Simulation summary

r²SCAN+rVV10 gives Ba2VSb2 (Ibam) a largest atomic moment of 2.56 μB, a magnetisation of 0.19 T, a size of the spin polarisation at Fermi level of 100 % and a lead of parallel spins over the best other order of 9.6 meV per magnetic atom.
r²SCAN+rVV10 gives K₂AgFeI₆ (C2) a density of 4.02 g/cm³, an energy above competing phases of 63 meV/atom and a cohesive energy of 2.67 eV/atom.
r²SCAN gives LaGdRhTe₃ (Cmcm) a largest atomic moment of 7.03 μB, a magnetisation of 0.00 T, a size of the spin polarisation at Fermi level of 0.0 % and a lead of parallel spins over the best other order of -2 meV per magnetic atom.
GGA-PBE gives trigonal selenium (P3₂21) an energy of formation of 0.00 eV per atom. As measured, Se (amorphous, vitreous) has a formation enthalpy of 5 kJ/mol (298 K).
PET-OMAD-S (machine-learned potential) predicts that CdZn₂O₃ (Cm) (+2.25% shear deformation between [100] and [010]) has an energy relative to the unstrained cell of 0.529 meV/atom and a shear stress of 0.578 GPa.
r²SCAN+U predicts that Na2CrReO6 (Fm-3m) has an energy of formation of -2.08 eV per atom.
GGA-PBEsol gives TiAl3-type InPd₃ (I4/mmm) a resistivity from phonons at 300 K (in the basal plane) of 5.175 μΩ cm, a resistivity from phonons at 300 K (along c) of 3.782 μΩ cm, an electron-phonon coupling constant λ of 0.127 and an electrons' mean free path at 300 K of 25.34 nm.
r²SCAN gives the (112̄0) surface plane of δ′-niobium nitride (6.0 Å thick film) a surface energy of 2.80 J/m².